{"compound": "C12H9MnO3S", "space_group": "P21/m, monoclinic", "method": "r2SCAN+rVV10", "m_e* (DOS) [m_0]": 2.7, "CB effective density of states at 300 K [per cm³]": 1.1e+20, "energy separation to the next conduction band [eV]": 0.24, "m_h [m_0]": 3.6, "valence band DOS mass [m_0]": 3.6, "effective density of states in the valence band at 300 K [per cm³]": 1.7e+20}
{"compound": "tetragonal Ba2YTaO6", "system": "interstitial H", "method": "HSE06 hybrid DFT", "(+1/-1) transition level above the valence band [eV]": 4.08, "(+1/-1) transition level below the conduction band [eV]": 0.98}
{"compound": "Fr2LiLaBr6", "space_group": "Fm-3m", "method": "r2SCAN+rVV10", "first-neighbor distance r(Li–Br) [Å]": 2.71, "first-neighbor distance r(La–Br) [Å]": 2.91, "first-neighbor distance r(Fr–Br) [Å]": 3.98}
{"compound": "AgTa(AsO4)2", "space_group": "P-3m1", "method": "r2SCAN shifted to the HSE06 gap", "n_∞": 1.87, "electronic part of the relative permittivity (ε_el)": 3.49, "refractive index at a wavelength of 589 nm": 1.90, "long-wavelength birefringence": 0.065, "birefringence at a wavelength of 589 nm": 0.066, "Abbe's number": 35}
{"compound": "Sr3Nb2O8", "space_group": "R-3m, rhombohedral", "method": "r2SCANh", "heat of formation [eV per atom]": -3.15}
{"compound": "RhRuTaO6", "space_group": "P42nm, tetragonal", "method": "r2SCAN meta-GGA", "heat of formation [eV per atom]": -1.84}
{"compound": "HfCu2Ga2", "space_group": "P4/nmm, tetragonal", "method": "r2SCAN meta-GGA", "Bader partial charge averaged over Hf sites [e]": 1.65, "Bader partial charge averaged over Cu sites [e]": -0.59, "Bader partial charge averaged over Ga sites [e]": -0.23}
{"compound": "LaScC2", "space_group": "P21/c, monoclinic", "method": "r2SCAN+rVV10", "magnetization M [Bohr magnetons per atom]": 0.00}